At the r2SCAN+rVV10 level, glassy Si30.1Al11.1O22.3N36.4 (remark: a learned potential made the glass) shows a mean Born charge (Al) of 2.80 e, a mean Born charge (N) of -2.30 e, a mean Born charge (O) of -1.95 e and a mean Born charge (Si) of 3.20 e.